First-principles data

C20H26CoF8N4O10 (110) (P-1), terminated by H (out of C2OH) over C (out of C2OH), 2 H (out of FH2), HN (out of H2N), CH (out of COH), C, OH (out of OFH), CN, a half layer of H and CF, from the bulk band edges by HSE06 -> surface electron affinity (EA) 0.70 eV
CaCuSi3Sr (Fmmm) by r²SCAN -> bare Drude plasma energy 1.99 eV, lowest bare plasma energy over all polarisations 1.48 eV, lowest plasmon excitation energy 13.61 eV, solar absorptance αs (opaque) 60 %, luminous transmittance T_lum for a 10 nm thin film 31 %, spectral extent of optical hyperbolicity 0.00 eV